First-principles data

| compound | symmetry | case | theory | result |
|---|---|---|---|---|
| Nb$_2$MoSn | P4$_2$/mmc, tetragonal | - | r2SCAN | energy above hull 0.0 meV/atom; cohesive energy 5.63 eV/atom; states at Fermi level 0.46 per eV per atom; unenhanced Sommerfeld coefficient 4.36 mJ/(mol K²); density 9.32 g/cm³; formation energy with spin-orbit coupling -0.187 eV/atom |
| CoAu$_2$AgIn | P3m1, trigonal | - | PBEsol+DMFT | electronic heat capacity coefficient γ 38.985 mJ/(mol K²) |
| MgSc3Fe2 | P4/mmm | (110) surface, 6.6 Å film | PBEsol+DMFT | electronic heat capacity coefficient γ 79.26 mJ/(mol K²) |
| TaNiCu$_2$ | Pmmn, orthorhombic | - | PBEsol+DMFT | electronic heat capacity coefficient γ 6.448 mJ/(mol K²) |
| ZrNi$_2$Cu$_3$ | P6/mmm, hexagonal | - | PBEsol+DMFT | electronic heat capacity coefficient γ 8.538 mJ/(mol K²) |
| Mg$_2$PtSi | P6$_3$/mmc, hexagonal | - | r2SCAN, harmonic | ratio of the lowest phonon gap's upper edge to its lower (1 if there is no gap) by r2SCAN 1; zero-point energy by r2SCAN 40.1 meV per atom; vibrational entropy at 298 K by r2SCAN 114.4 J/(mol K) |
| MoCr5 | Cmmm | - | r2SCAN | energy above hull 80 meV/atom; cohesive energy 3.76 eV/atom; states at Fermi level 0.19 per eV per atom; unenhanced Sommerfeld coefficient 2.70 mJ/(mol K²); density 7.38 g/cm³ |
| RbGa3 | I-4m2 | - | r2SCAN | vibrational entropy (50 K) 26.0 J/(mol K); vibrational entropy (100 K) 68.8 J/(mol K); vibrational entropy (200 K) 128.0 J/(mol K); vibrational entropy (298 K) 166.0 J/(mol K); vibrational entropy (600 K) 234.4 J/(mol K); vibrational entropy (1000 K) 284.8 J/(mol K) |
| Fe15Ir | Pm-3m | - | r2SCAN | heat capacity at constant pressure at 300 K 379 J/(mol K); specific heat at 300 K 0.368 J/(g K); electrons part of heat capacity 8 J/(mol K) |
| Ga$_3$AlO$_6$ | P-1, triclinic | - | r2SCAN | volume at 300 K 10.27 Å³/atom; density at 300 K 5.37 g/cm³; static bulk modulus 187 GPa; bulk modulus at 0 K 183 GPa; bulk modulus at 300 K 182 GPa; heat capacity at constant pressure at 300 K 178 J/(mol K) |
| TlRhNpSe3 | Cmcm | - | r2SCAN+rVV10 | energy above hull 125 meV/atom; cohesive energy 4.46 eV/atom; states at Fermi level 0.49 per eV per atom; unenhanced Sommerfeld coefficient 6.96 mJ/(mol K²); density 8.66 g/cm³; formation energy with spin-orbit coupling -0.901 eV/atom |
| CoAuSn | I4/mmm | - | PBEsol+DMFT | electronic heat capacity coefficient γ 9.216 mJ/(mol K²) |